formula; symmetry; system; functional; remark; result
Sr2NiMoO6 (strontium nickel molybdate); P21/c; -; r2SCAN+U; -; "principal component of the electric field gradient at the strontium site -2.63 ×10²¹ V/m²; quadrupole asymmetry parameter for strontium 0.31; magnitude of the Sr quadrupole coupling constant 19.4 MHz; maximum strontium nuclear quadrupole resonance (NQR) frequency 3.21 MHz; principal component of the electric field gradient at the nickel site -0.114 ×10²¹ V/m²; quadrupole asymmetry parameter for nickel 0.47"
BaAg2TiS4; I222; n-type carriers; r2SCAN+SOC; The undoped crystal's own electrons and holes change the coefficient by 10 μV/K or more up to 10¹⁸ per cm³ at 600 K and up to 10¹⁹ at 900 K, and the second set's often at heavier doping and lower temperature too. Those values, of which some even have their sign reversed, hang on the gap, and on giving electrons and holes the same relaxation time. r2SCAN usually makes a gap too narrow. HSE06 gives these bands a gap of 1.25 eV; "Seebeck coefficient at 300 K and a carrier concentration of 1e+18 cm⁻³ -530 μV/K; Seebeck coefficient at 300 K and a carrier concentration of 1e+19 cm⁻³ -334 μV/K; Seebeck coefficient at 300 K and a carrier concentration of 1e+20 cm⁻³ -157 μV/K; Seebeck coefficient at 300 K and a carrier concentration of 1e+21 cm⁻³ -56 μV/K"
PtSn on AlGaN2(0001); -; -; r2SCAN with HSE06 band edges; this method failed its lab check; "electron injection barrier 1.49 eV; hole injection barrier 2.70 eV"
ErMoO4Cl; C2/m; F_{O} defect, site 8j at 0.2 0.31 0.15, in the growth that favours it most; r2SCAN with HSE06 band edges; -; "defect formation energy of the +1 charge state for EF at the valence band edge -1.06 eV; defect formation energy of the 0 charge state for EF at the valence band edge 1.58 eV"
AgHgS; C2/m; -; hybrid DFT (HSE06); -; "computed smallest direct band-gap energy Eg,dir 1.90 eV; computed Eg (with SOC) 1.64 eV; computed smallest direct gap including spin–orbit coupling (SOC) 1.89 eV"
TlLaGeSe4; Pbca; Sb_{Ge} defect; r2SCAN+rVV10 with HSE06 band edges; further charges may be stable; PL FWHM (300 K, hole capture, initial charge -1) 0.38 eV
Ru (ruthenium); -; +3% uniaxial strain along [0001], other dimensions held; N12; -; min. optical phonon freq. at Γ (imag. as negative) 178.7 cm-1
Ba6PtRu2O12Cl2; P-3m1; -; DFT (r2SCAN); -; "average QTAIM charge of Ba 1.62 e; average QTAIM charge of Pt 1.50 e; average QTAIM charge of Ru 2.01 e; average QTAIM charge of O -1.13 e; average QTAIM charge of Cl -0.84 e"